First-principles data

| Compound | Space group | Functional | Atomisation energy per atom within the random phase approximation (RPA) [eV/atom] | Formation energy in the random phase approximation [eV/atom] |
|---|---|---|---|---|
| TaPt2 | Cmcm | the RPA on formation and cohesion (on r²SCAN's orbitals) | 7.21 | -0.804 |